Computed values

Formula & Space group & Method & Formation energy per atom [eV/atom] \\
\hline
orthorhombic Li2Mo2O5(SeO3)2 & Pmn21, no. 31 & MS2 & -1.64 \\
monoclinic Na3NdBi2S6 & C2/m, no. 12 & DFT (r2SCAN) & -1.28 \\
hexagonal CeIrGeH & P-6m2, no. 187 & DFT (r2SCAN) & -0.79 \\
rhombohedral Sr3VBiO8 & R3m, no. 160 & r2SCAN+D3(BJ)-ATM & -2.51 \\